First-principles data

- La₃Pd₄Zn₄ intermetallic [Immm], (011)-oriented surface: r2SCAN work function 2.98 eV
- RhPt5, (100) film, about 10 Å thick, with Ir for the outermost Pt: r2SCAN work function 5.70 eV